CoSbS (Pca21) | r2SCAN meta-GGA | per-atom electron population of the occupied Co(3d) states: 7.9 | occupied Co 3d band center relative to the valence band maximum: -1.39 eV | per-atom electron population of the occupied Sb(5s) states: 1.7 | occupied Sb 5s band center relative to the valence band maximum: -9.07 eV | per-atom electron population of the occupied Sb(5p) states: 3.1 | occupied Sb 5p band center relative to the valence band maximum: -3.47 eV
La8Ir3PtAu4 (R-3m) | r2SCAN meta-GGA | per-atom electron population of the occupied La(5d) states: 2.1 | normalized first moment of the occupied La 5d projected density of states about E_F: -2.63 eV | per-atom electron population of the occupied La(4f) states: 0.2 | normalized first moment of the occupied La 4f projected density of states about E_F: -2.33 eV | per-atom electron population of the occupied Ir(5d) states: 8.1 | normalized first moment of the occupied Ir 5d projected density of states about E_F: -2.54 eV
Cu5Sn (F-43m) | r2SCAN meta-GGA | per-atom electron population of the occupied Cu(3d) states: 9.8 | normalized first moment of the occupied Cu 3d projected density of states about E_F: -2.95 eV | per-atom electron population of the occupied Sn(5s) states: 1.6 | normalized first moment of the occupied Sn 5s projected density of states about E_F: -7.58 eV | per-atom electron population of the occupied Sn(5p) states: 3.2 | normalized first moment of the occupied Sn 5p projected density of states about E_F: -3.93 eV
ScCoAl (Pnma) | r2SCAN meta-GGA | per-atom electron population of the occupied Sc(3d) states: 1.9 | normalized first moment of the occupied Sc 3d projected density of states about E_F: -1.77 eV | per-atom electron population of the occupied Co(3d) states: 8.0 | normalized first moment of the occupied Co 3d projected density of states about E_F: -1.85 eV | per-atom electron population of the occupied Al(3p) states: 2.5 | normalized first moment of the occupied Al 3p projected density of states about E_F: -2.54 eV
La2Ru (Pnma) | r2SCAN meta-GGA | per-atom electron population of the occupied La(5d) states: 2.0 | normalized first moment of the occupied La 5d projected density of states about E_F: -1.71 eV | per-atom electron population of the occupied La(4f) states: 0.2 | normalized first moment of the occupied La 4f projected density of states about E_F: -1.70 eV | per-atom electron population of the occupied Ru(4d) states: 7.4 | normalized first moment of the occupied Ru 4d projected density of states about E_F: -1.98 eV
CrFe5Al6 (Cmmm) | r2SCAN meta-GGA | per-atom electron population of the occupied Cr(3d) states: 5.3 | normalized first moment of the occupied Cr 3d projected density of states about E_F: -1.80 eV | per-atom electron population of the occupied Fe(3d) states: 6.8 | normalized first moment of the occupied Fe 3d projected density of states about E_F: -2.74 eV | per-atom electron population of the occupied Al(3p) states: 2.5 | normalized first moment of the occupied Al 3p projected density of states about E_F: -4.06 eV
BrF (P212121) | r2SCAN+rVV10 | per-atom electron population of the occupied Br(4p) states: 4.3 | occupied Br 4p band center relative to the valence band maximum: -2.42 eV | per-atom electron population of the occupied F(2p) states: 5.4 | occupied F 2p band center relative to the valence band maximum: -3.33 eV
Cs5AsSe4Cl2 (Amm2) | r2SCAN+rVV10 | per-atom electron population of the occupied Cs(5p) states: 6.0 | occupied Cs 5p band center relative to the valence band maximum: -8.05 eV | per-atom electron population of the occupied As(4s) states: 1.5 | occupied As 4s band center relative to the valence band maximum: -12.16 eV | per-atom electron population of the occupied As(4p) states: 2.8 | per-atom electron population of the occupied Se(4p) states: 4.8
V4ZnAsN2 (P-6m2) | r2SCAN meta-GGA | per-atom electron population of the occupied As(4p) states: 3.5 | normalized first moment of the occupied As 4p projected density of states about E_F: -4.51 eV | per-atom electron population of the occupied N(2p) states: 4.1 | normalized first moment of the occupied N 2p projected density of states about E_F: -6.44 eV
Ba3IrO6 (P4/mnc) | r2SCAN meta-GGA | per-atom electron population of the occupied Ba(5p) states: 5.9 | occupied Ba 5p band center relative to the valence band maximum: -11.60 eV | per-atom electron population of the occupied Ir(5d) states: 6.0 | occupied Ir 5d band center relative to the valence band maximum: -4.92 eV | per-atom electron population of the occupied O(2p) states: 5.1 | occupied O 2p band center relative to the valence band maximum: -2.46 eV
NaNb10O18 (P2_1/c) | r2SCAN meta-GGA | per-atom electron population of the occupied Nb(4d) states: 3.0 | occupied Nb 4d band center relative to the valence band maximum: -4.03 eV | per-atom electron population of the occupied O(2p) states: 4.9 | occupied O 2p band center relative to the valence band maximum: -5.10 eV
SrLaAgSeS2 (Cmcm) | r2SCAN+rVV10 | per-atom electron population of the occupied Ag(4d) states: 9.8 | occupied Ag 4d band center relative to the valence band maximum: -3.74 eV | per-atom electron population of the occupied La(5d) states: 1.9 | per-atom electron population of the occupied La(4f) states: 0.2 | occupied La 4f band center relative to the valence band maximum: -1.18 eV | per-atom electron population of the occupied Se(4p) states: 5.0
C6H4Cl4GaNSTe (P-1) | r2SCAN+rVV10 | per-atom electron population of the occupied Ga(4p) states: 0.9 | occupied Ga 4p band center relative to the valence band maximum: -3.38 eV | per-atom electron population of the occupied C(2p) states: 2.7 | occupied C 2p band center relative to the valence band maximum: -4.87 eV | per-atom electron population of the occupied Te(5s) states: 1.8 | occupied Te 5s band center relative to the valence band maximum: -10.19 eV
Ca2Ni4ZnGe3 (P-4m2) | r2SCAN meta-GGA | per-atom electron population of the occupied Ge(4p) states: 3.5 | normalized first moment of the occupied Ge 4p projected density of states about E_F: -3.23 eV
BaRhRuO6 (P312) | r2SCAN meta-GGA | per-atom electron population of the occupied Ba(5p) states: 5.9 | occupied Ba 5p band center relative to the valence band maximum: -11.42 eV | per-atom electron population of the occupied Rh(4d) states: 6.8 | occupied Rh 4d band center relative to the valence band maximum: -3.84 eV | per-atom electron population of the occupied Ru(4d) states: 5.5 | occupied Ru 4d band center relative to the valence band maximum: -4.74 eV
CaLaRh2N2 (P-4m2) | r2SCAN meta-GGA | per-atom electron population of the occupied N(2p) states: 4.1 | normalized first moment of the occupied N 2p projected density of states about E_F: -4.54 eV
RaCl2·H2O (Pnma) | r2SCAN meta-GGA | per-atom electron population of the occupied O(2p) states: 5.1 | occupied O 2p band center relative to the valence band maximum: -3.95 eV | per-atom electron population of the occupied H(1s) states: 0.4 | occupied H 1s band center relative to the valence band maximum: -6.64 eV | per-atom electron population of the occupied Cl(3p) states: 5.8 | occupied Cl 3p band center relative to the valence band maximum: -0.71 eV
Mn4CrS8 (R-3m) | r2SCAN meta-GGA | per-atom electron population of the occupied Mn(3d) states: 5.2 | normalized first moment of the occupied Mn 3d projected density of states about E_F: -3.98 eV | per-atom electron population of the occupied Cr(3d) states: 4.7 | normalized first moment of the occupied Cr 3d projected density of states about E_F: -3.07 eV | per-atom electron population of the occupied S(3p) states: 4.7 | normalized first moment of the occupied S 3p projected density of states about E_F: -3.81 eV
Tm3Ni7B2 (P63/mmc) | r2SCAN meta-GGA | per-atom electron population of the occupied Tm(5d) states: 2.3 | normalized first moment of the occupied Tm 5d projected density of states about E_F: -2.87 eV | per-atom electron population of the occupied Ni(3d) states: 8.8 | normalized first moment of the occupied Ni 3d projected density of states about E_F: -2.45 eV | per-atom electron population of the occupied B(2p) states: 2.7 | normalized first moment of the occupied B 2p projected density of states about E_F: -4.53 eV
Sc5TiCo6 (Cmmm) | r2SCAN meta-GGA | per-atom electron population of the occupied Sc(3d) states: 2.0 | normalized first moment of the occupied Sc 3d projected density of states about E_F: -1.77 eV | per-atom electron population of the occupied Ti(3d) states: 2.9 | normalized first moment of the occupied Ti 3d projected density of states about E_F: -1.88 eV | per-atom electron population of the occupied Co(3d) states: 7.9 | normalized first moment of the occupied Co 3d projected density of states about E_F: -1.74 eV
La2Ni2Zn15 (R-3m) | r2SCAN meta-GGA | per-atom electron population of the occupied Zn(3d) states: 10 | normalized first moment of the occupied Zn 3d projected density of states about E_F: -7.57 eV
Pd8AlP2 (C2/m) | r2SCAN meta-GGA | per-atom electron population of the occupied Pd(4d) states: 9.2 | normalized first moment of the occupied Pd 4d projected density of states about E_F: -3.29 eV | per-atom electron population of the occupied Al(3p) states: 2.1 | normalized first moment of the occupied Al 3p projected density of states about E_F: -3.66 eV | per-atom electron population of the occupied P(3p) states: 3.4 | normalized first moment of the occupied P 3p projected density of states about E_F: -5.56 eV
Sc2MgPt4In (P4/mmm) | r2SCAN meta-GGA | per-atom electron population of the occupied In(5p) states: 2.4 | normalized first moment of the occupied In 5p projected density of states about E_F: -3.93 eV
La8O5N3 (R-3m) | r2SCAN meta-GGA | per-atom electron population of the occupied N(2p) states: 3.9 | normalized first moment of the occupied N 2p projected density of states about E_F: -2.97 eV